Calculated properties

| formula | space group | case | theory | remark | result |
|---|---|---|---|---|---|
| Rb₂BaHg₂S₄ | C2/m | - | r2SCAN+rVV10 | - | hull distance 43 meV atom⁻¹; cohesive energy 3.11 eV per atom; mass density 5.20 g/cc; formation enthalpy with spin-orbit coupling -1.148 eV per atom |
| Zr₄CN₃ | P2/m | - | WC | - | calculated electronic band gap 0.00 eV |
| 2H-tungsten disulfide | - | O substitutional on S neighboring a Ta substitutional on W (O_S–Ta_W) | HSE06 | - | defect magnetic moment μ in the q = -1 state 0 μ_B |
| Gd₂Ti₂O₇ (110) on Bi₂Sn₂O₇ (110) | - | - | r2SCAN+rVV10 | - | separation work 2.52 J/m2; minimum interfacial distance 1.96 Å; potential step due to the interface dipole -0.67 eV |
| Mg₂HfTiIr₂Zn₂ | P4̄m2 | - | SevenNet-0 (machine-learned potential) | - | softest optical mode frequency at q = 0 (negative if unstable) -39.98 cm⁻¹ |
| Mg₂Ag₄Sn | Immm | - | r2SCAN | - | Ag 4d partial density of states at the Fermi level per eV per Ag atom 0.037; Sn 5s partial density of states at the Fermi level per eV per Sn atom 0.058; Sn 5p partial density of states at the Fermi level per eV per Sn atom 0.58 |
| SbAsP₂ | Cm | - | r2SCAN+rVV10 | - | hole density-of-states effective mass 0.52 m_e; effective valence band density of states (300 K) 9.5e+18 cm^-3; energy separation between the two highest valence bands 1.42 eV |
| beta-cobalt aluminide | - | +1.2% [110]/[001] shear strain | HSE06 | - | softest optical mode frequency at q = 0 (negative if unstable) 332.5 cm⁻¹ |
| NaSrAsO₄ | Pnma | - | r2SCAN | - | hull distance 0.0 meV atom⁻¹; cohesive energy 4.72 eV per atom; mass density 3.78 g/cc |
| Ba₆Ni₇F₂₆ | Immm | - | r2SCAN+U shifted to the HSE06 gap | - | long-wavelength index of refraction 1.56; electronic dielectric constant 2.45; refractive index at 589 nm 1.57; optical anisotropy Δn in the long-wavelength limit 0.005; optical anisotropy Δn (589 nm) 0.006; Abbe no. 79 |
| PtAuZn₂ | P4/mmm | - | r2SCAN | - | average Pt Bader charge -0.73 e; average Au Bader charge -0.52 e; average Zn Bader charge 0.62 e |
| Si₀.₆Ga₀.₄O₁.₈/4H-SiC | - | - | r2SCAN with hybrid band edges | a learned potential made the glass | valence band discontinuity (barrier for holes) 3.306 eV |